{"compound": "BaCa2Bi2O7", "space_group": "I4/mmm", "method": "r2SCAN", "energy above the convex hull [meV per atom]": 102, "crystal binding energy relative to isolated atoms [eV per atom]": 4.67, "DOS at E_F [per eV per atom]": 0.15, "unrenormalized Sommerfeld coefficient γ_0 [mJ/(mol K²)]": 4.3, "mass per unit volume [g/cm^3]": 6.48, "ΔE_f with SOC [eV per atom]": -2.036}
{"compound": "Fe4CuAl5", "space_group": "P4/mmm", "method": "r2SCAN", "energy above the convex hull [meV per atom]": 40, "crystal binding energy relative to isolated atoms [eV per atom]": 4.26, "DOS at E_F [per eV per atom]": 0.37, "unrenormalized Sommerfeld coefficient γ_0 [mJ/(mol K²)]": 8.8, "mass per unit volume [g/cm^3]": 5.66}
{"compound": "tetragonal RuMgY₂C", "space_group": "P4/mmm", "method": "r2SCAN", "energy above the convex hull [meV per atom]": 0.0, "crystal binding energy relative to isolated atoms [eV per atom]": 5.15, "DOS at E_F [per eV per atom]": 0.31, "unrenormalized Sommerfeld coefficient γ_0 [mJ/(mol K²)]": 3.65, "mass per unit volume [g/cm^3]": 5.27}
{"compound": "tetragonal LaBa₂B₁₈", "space_group": "P4/mmm", "method": "r2SCAN", "energy above the convex hull [meV per atom]": 0.0, "crystal binding energy relative to isolated atoms [eV per atom]": 6.24, "DOS at E_F [per eV per atom]": 0.06, "unrenormalized Sommerfeld coefficient γ_0 [mJ/(mol K²)]": 2.9, "mass per unit volume [g/cm^3]": 4.47}
{"compound": "orthorhombic W₃TiB₄", "space_group": "Pmm2", "method": "r2SCAN", "energy above the convex hull [meV per atom]": 10, "crystal binding energy relative to isolated atoms [eV per atom]": 7.27, "DOS at E_F [per eV per atom]": 0.34, "unrenormalized Sommerfeld coefficient γ_0 [mJ/(mol K²)]": 6.48, "mass per unit volume [g/cm^3]": 12.97, "ΔE_f with SOC [eV per atom]": -0.585}
{"compound": "cubic Cr₄CH₃", "space_group": "Pm3̄m", "system": "double counting: fixed, bands: pbesol, kelvin: 600", "method": "PBEsol+DMFT at 600 K with a fixed double counting", "relative DMFT spectral weight of the magnetic ions at the poorer gap edge (taken as 0 for no gap or a gap set by a wide band) [%]": 0.00, "electronic heat capacity coefficient by DMFT [mJ/(mol K²)]": 27.2}
{"compound": "scheelite-type VYO₄", "space_group": "I4₁/a", "experiment": "VYO4 (I41/amd): linear thermal expansion coefficient 7.3 10⁻⁶/K, heat capacity 104 J/(mol K) (single crystal, 300 K)", "method": "PBEsol", "mean coefficient of linear thermal expansion at T = 300 K [ppm/K]": 6.524, "overall Grueneisen parameter (T = 300 K)": 1.129, "C_p at 300 K [J/(mol K)]": 112.26, "S(298.15 K) [J/(mol K)]": 109.32}
{"compound": "tetragonal Rh₃La₅", "space_group": "I4̄", "method": "a learned potential, harmonic, at constant volume, on a structure that the potential relaxed and DFT didn't", "lattice specific heat C_v at 298 K (harmonic phonons, ML potential) [J/(mol K)]": 196.0}